La12Fe2In3 (I4/mmm) was studied in r²SCAN, where its energy above the hull (EAH) equals 67 meV/atom, its E_coh per atom equals 3.96 eV atom⁻¹, its DOS at the Fermi level equals 0.90 per eV per atom, its bare electronic specific heat coefficient γ equals 36.0 mJ/(mol K²) and its ρ_calc equals 6.42 g/cc.
Nb3Be2Si2 (Immm) was studied in r2SCAN, harmonic, at constant volume, where its Cv (r2SCAN, harmonic, T = 298 K) equals 135.8 J/(mol K).
Within r²SCAN, LaScGa2 (P4/mmm) is found to have an energy above the hull (EAH) of 68 meV/atom, an E_coh per atom of 4.05 eV atom⁻¹, a DOS at the Fermi level of 0.55 per eV per atom, a bare electronic specific heat coefficient γ of 5.16 mJ/(mol K²) and a ρ_calc of 5.98 g/cc.
nickel disulphide (NiS2) (Pnnm) was studied in PBEsol+DMFT, where its electronic specific heat coefficient Cel/T equals 11.022 mJ/(mol K²).
Tm2ZnS4 (Pnma) was studied in r²SCAN, where its vib. entropy (50 K) equals 28.0 J/(mol K), its vib. entropy (100 K) equals 77.7 J/(mol K), its vib. entropy (200 K) equals 164.5 J/(mol K), its vib. entropy (298 K) equals 226.1 J/(mol K), its vib. entropy (600 K) equals 343.0 J/(mol K) and its vib. entropy (1000 K) equals 430.5 J/(mol K).
Within r²SCAN, Ba2Mg3AlGe4 (P-4m2) is found to have an energy above the hull (EAH) of 49 meV/atom, an E_coh per atom of 3.32 eV atom⁻¹, a DOS at the Fermi level of 0.17 per eV per atom, a bare electronic specific heat coefficient γ of 3.9 mJ/(mol K²) and a ρ_calc of 4.57 g/cc.
Hf2NiZnN (P4/nmm) was studied in PBEsol+DMFT, where its electronic specific heat coefficient Cel/T equals 4.910 mJ/(mol K²).
La5Ir2AuIn2 (P4/mbm) was studied in r²SCAN, where its energy above the hull (EAH) equals 59 meV/atom, its E_coh per atom equals 4.95 eV atom⁻¹, its DOS at the Fermi level equals 0.61 per eV per atom, its bare electronic specific heat coefficient γ equals 14.4 mJ/(mol K²), its ρ_calc equals 8.79 g/cc and its formation energy per atom including spin-orbit coupling equals -0.726 eV atom⁻¹.
Sc3Ru2Au (P4/mmm) was studied in r²SCAN, where its energy above the hull (EAH) equals 0.0 meV/atom, its E_coh per atom equals 5.43 eV atom⁻¹, its DOS at the Fermi level equals 0.39 per eV per atom, its bare electronic specific heat coefficient γ equals 5.52 mJ/(mol K²), its ρ_calc equals 8.58 g/cc and its formation energy per atom including spin-orbit coupling equals -0.759 eV atom⁻¹.
SrMg8Zn4 (I4/mmm) was studied in r²SCAN, where its energy above the hull (EAH) equals 5 meV/atom, its E_coh per atom equals 1.76 eV atom⁻¹, its DOS at the Fermi level equals 0.34 per eV per atom, its bare electronic specific heat coefficient γ equals 10.3 mJ/(mol K²) and its ρ_calc equals 3.35 g/cc.
Sc6Co2Rh (Immm) was studied in r²SCAN, where its energy above the hull (EAH) equals 41 meV/atom, its E_coh per atom equals 4.68 eV atom⁻¹, its DOS at the Fermi level equals 0.68 per eV per atom, its bare electronic specific heat coefficient γ equals 14.31 mJ/(mol K²) and its ρ_calc equals 4.82 g/cc.
Cu3Au-type Cu3Pt was studied in PET-OMAD-S (machine-learned potential), where its lowest ω_opt(Γ) (< 0 if imaginary) equals 134.4 1/cm, its coefficient of linear expansion at 300 K averaged over the three principal axes equals 13.70 ppm/K, its heat-capacity-weighted average of the mode Grüneisen parameters at 300 K equals 2.373, its constant-pressure heat capacity (Cp) at 300 K equals 97.64 J/(mol K) and its standard entropy at 298.15 K equals 139.68 J/(mol K).
Within r²SCAN, MgP4 (P21/c) is found to have a vib. entropy (50 K) of 6.0 J/(mol K), a vib. entropy (100 K) of 26.5 J/(mol K), a vib. entropy (200 K) of 73.0 J/(mol K), a vib. entropy (298 K) of 111.5 J/(mol K), a vib. entropy (600 K) of 190.5 J/(mol K) and a vib. entropy (1000 K) of 252.5 J/(mol K).
Within r²SCAN, Ti3NbN4 (Pm-3m) is found to have a Cp at 300 K of 157.6 J/(mol K), a specific heat (300 K) of 0.538 J g⁻¹ K⁻¹ and an electronic heat capacity of 2.4 J/(mol K).
Sc2AsO2 (I4/mmm) was studied in r²SCAN, where its energy above the hull (EAH) equals 193 meV/atom, its E_coh per atom equals 6.12 eV atom⁻¹, its DOS at the Fermi level equals 0.13 per eV per atom, its bare electronic specific heat coefficient γ equals 1.50 mJ/(mol K²) and its ρ_calc equals 4.31 g/cc.
Ti3N2 (Immm) was studied in a learned potential, harmonic, at constant volume, without any electrons' part, on a structure that the potential relaxed and DFT didn't, where its harmonic phonon heat capacity at 298 K calculated with a machine-learned potential equals 91.5 J/(mol K).
BaCu2Sb2 (C2/m) was studied in r²SCAN, where its energy above the hull (EAH) equals 0.0 meV/atom, its E_coh per atom equals 3.53 eV atom⁻¹, its DOS at the Fermi level equals 0.25 per eV per atom, its bare electronic specific heat coefficient γ equals 2.90 mJ/(mol K²), its ρ_calc equals 7.02 g/cc and its formation energy per atom including spin-orbit coupling equals -0.548 eV atom⁻¹.
RbAu(IO3)4 (C2) was studied in r²SCAN, where its CV at 50 K equals 106 J/(mol K), its CV at 100 K equals 194 J/(mol K), its CV at 200 K equals 293 J/(mol K), its CV at 298 K equals 349 J/(mol K), its CV at 600 K equals 416 J/(mol K) and its CV at 1000 K equals 436 J/(mol K).
beta-iron(II) sulphate (FeSO4) was studied in r2SCAN+U, where its CV at 50 K equals 16.8 J/(mol K), its CV at 100 K equals 45.0 J/(mol K), its CV at 200 K equals 77.4 J/(mol K), its CV at 298 K equals 97.8 J/(mol K), its CV at 600 K equals 128.4 J/(mol K) and its CV at 1000 K equals 141.0 J/(mol K). In experiments on FeSO4 (phase not stated), the heat capacity is 100.6 J/(mol K) (298 K).
MnNb2S6 (C2/m) was studied in r2SCAN+rVV10, where its vib. entropy (50 K) equals 16.2 J/(mol K), its vib. entropy (100 K) equals 56.7 J/(mol K), its vib. entropy (200 K) equals 149.4 J/(mol K), its vib. entropy (298 K) equals 223.2 J/(mol K), its vib. entropy (600 K) equals 369.0 J/(mol K) and its vib. entropy (1000 K) equals 480.6 J/(mol K).
Within r2SCAN+rVV10, BiIn3S6 (P21/m) is found to have a CV at 50 K of 78 J/(mol K), a CV at 100 K of 148 J/(mol K), a CV at 200 K of 212 J/(mol K), a CV at 298 K of 231 J/(mol K), a CV at 600 K of 245 J/(mol K) and a CV at 1000 K of 248 J/(mol K).
AgCu2VSe4 (P-42m) was studied in r²SCAN, where its vib. entropy (50 K) equals 43.2 J/(mol K), its vib. entropy (100 K) equals 110.4 J/(mol K), its vib. entropy (200 K) equals 216.8 J/(mol K), its vib. entropy (298 K) equals 288.8 J/(mol K), its vib. entropy (600 K) equals 423.2 J/(mol K) and its vib. entropy (1000 K) equals 524.0 J/(mol K).
Within r²SCAN, ScCu2Ge2 (P4/nmm) is found to have an energy above the hull (EAH) of 92 meV/atom, an E_coh per atom of 4.27 eV atom⁻¹, a DOS at the Fermi level of 0.30 per eV per atom, a bare electronic specific heat coefficient γ of 3.60 mJ/(mol K²) and a ρ_calc of 6.68 g/cc.
Within r²SCAN, AuSn alloyed with Pt at 2 of 10 Au positions and Pb at 5 of 10 Sn positions is found to have a relative formation volume of 1.44 %, an energy of formation ΔEf of -0.215 eV/atom and an E(compound) − E(competing phases) of 0.012 eV/atom.